Al22 Mg7 O40 (space group Cm)
functional: DD-RSH-CAM
computed excess of the least direct gap over the band gap by DD-RSH-CAM: 0.00 eV